DFT results

r2SCAN+rVV10 run on hexagonal TaB₂(0001) on a tetragonal Cu₂WS₄(001) substrate finished: shortest distance across = 2.44 Å, interface dipole = 0.108 eV
r2SCAN+rVV10 run on melt-quenched amorphous 37.9Ta₂O₅–62.1HfO₂ (mol%) (remark: a learned potential made the glass) finished: density = 8.317 g/cm³, Young's modulus = 112.624 GPa, mean coordination of the cations = 5.956, mean bond length = 2.026 Å, formation energy = -3.315 eV/atom
r2SCAN meta-GGA run on VUN₂ [Pnma, orthorhombic] finished: largest spin moment within a sphere = 1.14 μB, mean spin splitting in the top 1 eV of filled states = 0.024 eV, mean spin splitting in the bottom 1 eV of empty states = 0.017 eV, largest spin polarisation of a current = 15 %
r2SCAN meta-GGA run on AuLaAs [P3m1, trigonal] finished: shear modulus = 46.4 GPa, Young's modulus = 118 GPa, Poisson ratio = 0.27, density = 9.45 g/cm³, hydrostatic bulk modulus = 83.9 GPa, universal anisotropy index = 0.60
r2SCAN+SOC run on Zr2AuZn [P4/mmm], (110) surface, 8.7 Å film finished: work function = 3.85 eV
r2SCAN+rVV10 shifted to the HSE06 gap run on C₁₄H₆Br₂O₂ [P-1, triclinic] finished: refractive index at long wavelengths = 2.02, electronic permittivity = 4.10, refractive index at 589 nm = 2.24, birefringence at long wavelengths = 0.655, birefringence at 589 nm = 0.915, onset of direct absorption at 1 per μm = 2.21 eV
HSE06 hybrid DFT run on CrOBr₂ [Immm, orthorhombic] finished: calculated gap of one spin = 2.97 eV
r2SCAN+U run on V₂Sc₂O₇ [Fd-3m, cubic] finished: bulk modulus = 223 GPa